First-principles data

* calcium hexafluoroarsenate [P-4m2]: r2SCAN+rVV10 (remark: has imaginary modes) largest imaginary phonon frequency -77 cm-1, phonon cut-off frequency ν_max 793 cm-1, highest LO phonon frequency at Γ 793 cm-1